When HfNbMn in I4mm, #107 is calculated with r2SCAN, the unscreened Drude plasma energy is 4.98 eV, the minimum unscreened plasma energy over polarizations is 3.96 eV, the lowest plasmon excitation energy is 10.28 eV, the solar absorptance αs (opaque) is 40 %, the visible light transmittance of a 10 nm film is 13 % and the width of the hyperbolic frequency range is 0.00 eV. We ran r2SCAN on TaCo5 in Cmmm and found that its unscreened Drude plasma energy is 3.96 eV, its minimum unscreened plasma energy over polarizations is 2.91 eV, its lowest plasmon excitation energy is 16.16 eV, its solar absorptance αs (opaque) is 39 %, its visible light transmittance of a 10 nm film is 12 % and its width of the hyperbolic frequency range is 0.00 eV. When TiRh₅Zn₄ in P4/mmm, #123 is calculated with r2SCAN, the unscreened Drude plasma energy is 4.94 eV, the minimum unscreened plasma energy over polarizations is 4.15 eV, the lowest plasmon excitation energy is 12.71 eV, the solar absorptance αs (opaque) is 41 %, the visible light transmittance of a 10 nm film is 24 % and the width of the hyperbolic frequency range is 0.00 eV. We ran r2SCAN on Mg7Sn5 in C2/m and found that its unscreened Drude plasma energy is 4.86 eV, its minimum unscreened plasma energy over polarizations is 1.52 eV, its lowest plasmon excitation energy is 12.24 eV, its solar absorptance αs (opaque) is 41 %, its visible light transmittance of a 10 nm film is 16 % and its width of the hyperbolic frequency range is 0.99 eV. We ran r²SCAN+rVV10 on Y5BiSb4 in Immm and found that its unscreened Drude plasma energy is 2.22 eV, its lowest plasmon excitation energy is 14.96 eV, its solar absorptance αs (opaque) is 60 %, its visible light transmittance of a 10 nm film is 35 %, its width of the hyperbolic frequency range is 0.00 eV and its mean interband ε″ (800–2500 nm) is 8.3. We ran r2SCAN on La₃RuTl in P6₃/m, #176 and found that its unscreened Drude plasma energy is 1.89 eV, its minimum unscreened plasma energy over polarizations is 1.76 eV, its lowest plasmon excitation energy is 10.18 eV, its −Re(ε)/Im(ε) at a wavelength of 633 nm is 0.22, its solar absorptance αs (opaque) is 41 % and its visible light transmittance of a 10 nm film is 28 %. We ran r2SCAN on Ag₄SF₄ in C2/m, #12 and found that its unscreened Drude plasma energy is 2.35 eV, its minimum unscreened plasma energy over polarizations is 1.21 eV, its lowest plasmon excitation energy is 2.75 eV, its energy width of the transparent range above the plasmon is 0.00 eV, its −Re(ε)/Im(ε) at a wavelength of 633 nm is 0.31 and its solar absorptance αs (opaque) is 62 %. We ran r2SCAN on Ba₃Pd₂Sn₄ in C2/m, #12 and found that its unscreened Drude plasma energy is 2.93 eV, its minimum unscreened plasma energy over polarizations is 0.99 eV, its lowest plasmon excitation energy is 10.49 eV, its solar absorptance αs (opaque) is 53 %, its visible light transmittance of a 10 nm film is 44 % and its width of the hyperbolic frequency range is 0.14 eV.